{"compound": "Mn2AuC", "space_group": "P63/mmc", "method": "DFT (r2SCAN)", "magnitude of the Mn spin magnetic moment with spin-orbit coupling [μB]": 2.75, "magnitude of the C spin magnetic moment with spin-orbit coupling [μB]": 0.32}
{"compound": "NaYbMo₂O₈", "space_group": "I-4, #82", "method": "DFT (r2SCAN)", "magnitude of the Yb spin magnetic moment with spin-orbit coupling [μB]": 0.86, "total spin moment M_spin with spin–orbit coupling (SOC) [μB per formula unit]": 0.92}